With DFT-r2SCAN, we obtain for TaV4B6 (Cmmm) a reflectance (450 nm) of 48 %, a reflectance (550 nm) of 51 %, a reflectance (633 nm) of 53 % and a reflectance (650 nm) of 53 %. Calculations on Pb2HfGeN4 (Cm) with DFT-HSE06 yield a formation energy of -0.2 eV per atom. Calculations on Mo3Ta4 (C2/m) with DFT-PBEsol yield a formation energy of -0.2 eV per atom. With DFT-r2SCAN, we obtain for BPdPt (Pmn21) a calculated band gap with spin-orbit coupling of 0.00 eV. With r²SCAN+U, we obtain for cobaltous chromate (Cmcm) (T/K = 300) a frequency below which heat is carried in 100 nm grains (50%) of 97 cm-1 and a frequency below which heat is carried in 100 nm grains (90%) of 211 cm-1. As measured, SiO2 (amorphous) has a surface ionisation energy of 9.4 eV. With DFT-r2SCAN, we obtain for the keatite silicon(IV) oxide (001) surface (terminated by half a layer of O, with half a layer of O, O, 3 Si, O, 2 O, 2 O, O, 3 Si, O, 2 O, 2 O, O, 3 Si, O and 2 O beneath, from the bulk band edges) a surface ionization energy of 10.1 eV. With DFT-r2SCAN, we obtain for Fe8ScZr3 (R3m) a magnetisation of 0.92 T and a spin polarisation at Fermi level of 1 %. When CdO (monteponite (halite type), Fm-3m) is measured, the refractive index is 2.49 (at 589 nm). With DFT-HSE06, we obtain for cadmium monoxide (R3m) (remark: doubtful: the result may have an error that comes from the set-up or the analysis) an onset of strong absorption (10 per μm) of 1.615 eV, a reflectance at 589 nm of 16.05 %, a refractive index at 589 nm of 2.101 and an extinction coefficient at 589 nm of 0.627.